Crystal & Symmetry & Theory & Remark & Result \\
\hline
Ir12Co2Ni & I4/m & DFT (r2SCAN) & doubtful & unit cell volume (30 atoms) 411.1 Å³; volume per atom 13.70 Å³ \\
Pb3Mo2O7 (lead molybdenum oxide) & I4/mmm & DFT-PBEsol & - & conventional cell volume 325.8 Å³; number of atoms in the cell 24 \\
Ag2BaSnSe4 (silver barium tin selenide) & I222 & DFT (r2SCAN) & - & conventional cell volume (Z = 2) 457.9 Å³ \\
K4HgP2 (potassium mercury phosphide) & R-3m & r²SCAN+rVV10 & - & unit cell volume (hexagonal axes, 21 atoms) 734.2 Å³ \\
La-Pd-Au compound LaPd4Au & Cmmm & DFT (r2SCAN) & - & cell volume V 227.2 Å³; number of formula units Z 2; volume per atom 18.93 Å³ \\
MgCu2 & Fd-3m & MACE-MPA-0 (machine-learned potential) & - & unit cell volume (24 atoms) 349.6 Å³ \\
BeZnSn2As4 (beryllium zinc tin arsenide) & I-42m & DFT-PBEsol & - & unit cell volume (16 atoms) 374.6 Å³ \\
Ti2Au4Ni2B (titanium gold nickel boride) & I4/mmm & r²SCAN+rVV10 & - & volume of the conventional unit cell (18 atoms) 263.5 Å³ \\
ordered Si0.5Ge0.5 & P-6m2 & GFN1-xTB (tight binding) & - & conventional cell volume (8 atoms) 184.1 Å³ \\
O5SiZn3 & R3m & SevenNet-l3i5 (machine-learned potential) & - & cell volume (hexagonal axes) 955.8 Å³; number of formula units Z 9; volume per atom 11.80 Å³ \\
SrCaSe2 & I41/amd & hybrid DFT (HSE06) & - & unit cell volume 457.1 Å³; number of formula units Z 4 \\
BaFe8CoSi4 (barium iron cobalt silicide) & I4/mcm & DFT (r2SCAN) & - & unit cell volume 789.6 Å³; number of formula units Z 4 \\
KNaZn2P2 (potassium sodium zinc phosphide) & P-3m1 & PET-OMAD-S+D3(BJ) (machine-learned potential) & - & cell volume V 121.6 Å³; number of formula units Z 1 \\
3R-MoSSe & R3m & PBE+D3(BJ) & - & unit-cell volume (hexagonal axes, Z = 3) 164.6 Å³ \\
Sc-Rh-Al compound Sc6RhAl2 & P-62m & DFT (r2SCAN) & - & unit cell volume 193.0 Å³; number of formula units Z 1; volume per atom 21.44 Å³ \\
SnSiC2 & P-4m2 & PET-OMAD-S (machine-learned potential) & - & volume of the conventional unit cell 51.53 Å³; number of atoms in the cell 4 \\